Crystal & Symmetry & Method & Result \\
\hline
monoclinic CsRb2PuI8 & P2/m & r2SCAN+U & energy above the ground-state hull 46 meV atom⁻¹; density of states at the Fermi energy 0.29 per eV per atom; Sommerfeld parameter γ from the bare DOS at E_F 8.0 mJ/(mol K²); density 4.71 g/cc; electronic density of states N(E_F) with SO coupling 0.31 per eV per atom \\
hexagonal Nb2PdAl3 & P6_3/mmc & r2SCAN & energy above the ground-state hull 0.0 meV atom⁻¹; cohesive energy 5.26 eV/atom; density of states at the Fermi energy 0.24 per eV per atom; Sommerfeld parameter γ from the bare DOS at E_F 3.30 mJ/(mol K²); density 6.62 g/cc \\
orthorhombic Y7Co2Te2 & Imm2 & r2SCAN & energy above the ground-state hull 14 meV atom⁻¹; cohesive energy 4.52 eV/atom; density of states at the Fermi energy 0.49 per eV per atom; Sommerfeld parameter γ from the bare DOS at E_F 12.6 mJ/(mol K²); density 5.60 g/cc; ΔE_f with SOC -0.621 eV/atom \\
tetragonal ZrTi2Co & P4/mmm & r2SCAN & energy above the ground-state hull 65 meV atom⁻¹; cohesive energy 5.09 eV/atom; density of states at the Fermi energy 0.91 per eV per atom; Sommerfeld parameter γ from the bare DOS at E_F 8.52 mJ/(mol K²); density 6.15 g/cc \\
orthorhombic Zr6WRh5 & Immm & r2SCAN & energy above the ground-state hull 69 meV atom⁻¹; cohesive energy 6.45 eV/atom; density of states at the Fermi energy 0.72 per eV per atom; Sommerfeld parameter γ from the bare DOS at E_F 20.4 mJ/(mol K²); density 9.69 g/cc; ΔE_f with SOC -0.669 eV/atom \\
cubic Ti3TaC4 & Pm-3m & r2SCAN & energy above the ground-state hull 0.0 meV atom⁻¹; cohesive energy 7.52 eV/atom; density of states at the Fermi energy 0.21 per eV per atom; Sommerfeld parameter γ from the bare DOS at E_F 3.92 mJ/(mol K²); density 7.43 g/cc; ΔE_f with SOC -0.963 eV/atom \\
monoclinic KTlBi & C2/m & r2SCAN+rVV10 & energy above the ground-state hull 0.0 meV atom⁻¹; cohesive energy 2.27 eV/atom; density of states at the Fermi energy 0.40 per eV per atom; Sommerfeld parameter γ from the bare DOS at E_F 2.85 mJ/(mol K²); density 7.08 g/cc; ΔE_f with SOC -0.349 eV/atom \\
orthorhombic Hf2TaCo2 & Immm & r2SCAN & energy above the ground-state hull 152 meV atom⁻¹; cohesive energy 6.21 eV/atom; density of states at the Fermi energy 0.87 per eV per atom; Sommerfeld parameter γ from the bare DOS at E_F 10.30 mJ/(mol K²); density 13.24 g/cc; ΔE_f with SOC -0.192 eV/atom \\
tetragonal Fe3Sn & I4/mmm & r2SCAN & energy above the ground-state hull 119 meV atom⁻¹; cohesive energy 4.20 eV/atom; density of states at the Fermi energy 0.58 per eV per atom; Sommerfeld parameter γ from the bare DOS at E_F 5.48 mJ/(mol K²); density 8.55 g/cc; ΔE_f with SOC 0.119 eV/atom \\
Y3NiZn3Ge2 & P-62m & r2SCAN & energy above the ground-state hull 0.0 meV atom⁻¹; cohesive energy 3.95 eV/atom; density of states at the Fermi energy 0.36 per eV per atom; Sommerfeld parameter γ from the bare DOS at E_F 7.74 mJ/(mol K²); density 6.51 g/cc \\
Y4Rh2Zn5 & P2/m & r2SCAN & energy above the ground-state hull 131 meV atom⁻¹; cohesive energy 3.64 eV/atom; density of states at the Fermi energy 0.65 per eV per atom; Sommerfeld parameter γ from the bare DOS at E_F 16.8 mJ/(mol K²); density 6.42 g/cc \\
La6Sb5P & C2/m & r2SCAN+rVV10 & energy above the ground-state hull 23 meV atom⁻¹; cohesive energy 5.12 eV/atom; density of states at the Fermi energy 0.07 per eV per atom; Sommerfeld parameter γ from the bare DOS at E_F 2.0 mJ/(mol K²); density 6.07 g/cc; ΔE_f with SOC -1.552 eV/atom \\
tetragonal YTaGe & P4/nmm & r2SCAN & energy above the ground-state hull 4 meV atom⁻¹; cohesive energy 6.02 eV/atom; density of states at the Fermi energy 0.31 per eV per atom; Sommerfeld parameter γ from the bare DOS at E_F 2.16 mJ/(mol K²); density 8.98 g/cc; ΔE_f with SOC -0.696 eV/atom \\
orthorhombic Ca6Ag5Ga & Cmmm & r2SCAN & energy above the ground-state hull 33 meV atom⁻¹; cohesive energy 2.79 eV/atom; density of states at the Fermi energy 0.65 per eV per atom; Sommerfeld parameter γ from the bare DOS at E_F 18.4 mJ/(mol K²); density 4.71 g/cc \\
NiIr2Zn4 & I4/mmm & r2SCAN & energy above the ground-state hull 27 meV atom⁻¹; cohesive energy 3.79 eV/atom; density of states at the Fermi energy 0.17 per eV per atom; Sommerfeld parameter γ from the bare DOS at E_F 2.80 mJ/(mol K²); density 11.65 g/cc; ΔE_f with SOC -0.232 eV/atom \\
rhombohedral PdPtAu2 & R3m & r2SCAN & energy above the ground-state hull 67 meV atom⁻¹; cohesive energy 4.17 eV/atom; density of states at the Fermi energy 0.51 per eV per atom; Sommerfeld parameter γ from the bare DOS at E_F 4.84 mJ/(mol K²); density 17.75 g/cc; ΔE_f with SOC -0.020 eV/atom \\
Li2UHf2Se6 & C2/m & r2SCAN & energy above the ground-state hull 45 meV atom⁻¹; cohesive energy 4.83 eV/atom; density of states at the Fermi energy 0.30 per eV per atom; Sommerfeld parameter γ from the bare DOS at E_F 7.8 mJ/(mol K²); density 7.02 g/cc; ΔE_f with SOC -1.505 eV/atom \\
cubic Zr3AsSe3 & I4_132 & r2SCAN & energy above the ground-state hull 9 meV atom⁻¹; cohesive energy 5.44 eV/atom; density of states at the Fermi energy 0.16 per eV per atom; Sommerfeld parameter γ from the bare DOS at E_F 2.59 mJ/(mol K²); density 6.13 g/cc \\
tetragonal Sc3Pd4In & P4/mmm & r2SCAN & energy above the ground-state hull 17 meV atom⁻¹; cohesive energy 4.74 eV/atom; density of states at the Fermi energy 0.55 per eV per atom; Sommerfeld parameter γ from the bare DOS at E_F 10.32 mJ/(mol K²); density 7.93 g/cc \\
tetragonal LaTa2Ru2 & I4/mmm & r2SCAN & energy above the ground-state hull 86 meV atom⁻¹; cohesive energy 6.77 eV/atom; density of states at the Fermi energy 0.74 per eV per atom; Sommerfeld parameter γ from the bare DOS at E_F 8.70 mJ/(mol K²); density 11.18 g/cc; ΔE_f with SOC -0.293 eV/atom \\
tetragonal Sr2Au3AlSn4 & P-4m2 & r2SCAN & energy above the ground-state hull 41 meV atom⁻¹; cohesive energy 3.59 eV/atom; density of states at the Fermi energy 0.25 per eV per atom; Sommerfeld parameter γ from the bare DOS at E_F 5.8 mJ/(mol K²); density 8.47 g/cc; ΔE_f with SOC -0.553 eV/atom \\
tetragonal VNi9Sn2 & P4/mmm & r2SCAN & energy above the ground-state hull 6 meV atom⁻¹; cohesive energy 4.58 eV/atom; density of states at the Fermi energy 0.39 per eV per atom; Sommerfeld parameter γ from the bare DOS at E_F 11.0 mJ/(mol K²); density 9.44 g/cc; ΔE_f with SOC -0.158 eV/atom \\
monoclinic Y4Se3S2 & C2/m & r2SCAN+rVV10 & energy above the ground-state hull 36 meV atom⁻¹; cohesive energy 5.74 eV/atom; density of states at the Fermi energy 0.34 per eV per atom; Sommerfeld parameter γ from the bare DOS at E_F 7.29 mJ/(mol K²); density 4.80 g/cc \\
monoclinic Rb2HgPuO6 & C2/m & r2SCAN & energy above the ground-state hull 60 meV atom⁻¹; cohesive energy 3.97 eV/atom; density of states at the Fermi energy 0.60 per eV per atom; Sommerfeld parameter γ from the bare DOS at E_F 14.2 mJ/(mol K²); density 6.84 g/cc; ΔE_f with SOC -1.818 eV/atom \\
Pt2AgAu & P4mm & r2SCAN & energy above the ground-state hull 41 meV atom⁻¹; cohesive energy 4.42 eV/atom; density of states at the Fermi energy 0.78 per eV per atom; Sommerfeld parameter γ from the bare DOS at E_F 7.36 mJ/(mol K²); density 17.77 g/cc; ΔE_f with SOC -0.010 eV/atom \\
Rb2Mg3SnAs4 & Cm & r2SCAN+rVV10 & energy above the ground-state hull 0.0 meV atom⁻¹; cohesive energy 2.97 eV/atom; density of states at the Fermi energy 0.012 per eV per atom; Sommerfeld parameter γ from the bare DOS at E_F 0.3 mJ/(mol K²); density 3.90 g/cc; ΔE_f with SOC -0.688 eV/atom \\
orthorhombic TeSe & Pmmn & r2SCAN+rVV10 & energy above the ground-state hull 131 meV atom⁻¹; cohesive energy 2.49 eV/atom; density of states at the Fermi energy 0.15 per eV per atom; Sommerfeld parameter γ from the bare DOS at E_F 0.70 mJ/(mol K²); density 5.07 g/cc; ΔE_f with SOC 0.109 eV/atom \\
monoclinic Y2Rh2Sn3 & C2/m & r2SCAN & energy above the ground-state hull 73 meV atom⁻¹; cohesive energy 4.90 eV/atom; density of states at the Fermi energy 0.56 per eV per atom; Sommerfeld parameter γ from the bare DOS at E_F 9.31 mJ/(mol K²); density 8.11 g/cc; ΔE_f with SOC -0.773 eV/atom \\
hexagonal BaTh2P3 & P6_3/mmc & r2SCAN+rVV10 & energy above the ground-state hull 4 meV atom⁻¹; cohesive energy 5.89 eV/atom; density of states at the Fermi energy 0.32 per eV per atom; Sommerfeld parameter γ from the bare DOS at E_F 4.50 mJ/(mol K²); density 6.90 g/cc; ΔE_f with SOC -1.632 eV/atom \\
orthorhombic MgCo5Zn7 & Imm2 & r2SCAN & energy above the ground-state hull 45 meV atom⁻¹; cohesive energy 2.78 eV/atom; density of states at the Fermi energy 0.30 per eV per atom; Sommerfeld parameter γ from the bare DOS at E_F 9.1 mJ/(mol K²); density 7.40 g/cc \\
hexagonal TiCrP & P-62m & r2SCAN & energy above the ground-state hull 5 meV atom⁻¹; cohesive energy 4.79 eV/atom; density of states at the Fermi energy 0.40 per eV per atom; Sommerfeld parameter γ from the bare DOS at E_F 2.85 mJ/(mol K²); density 5.72 g/cc \\
SrPtAl2Si & I4mm & r2SCAN & energy above the ground-state hull 0.0 meV atom⁻¹; cohesive energy 4.70 eV/atom; density of states at the Fermi energy 0.34 per eV per atom; Sommerfeld parameter γ from the bare DOS at E_F 4.00 mJ/(mol K²); density 6.17 g/cc; ΔE_f with SOC -0.831 eV/atom \\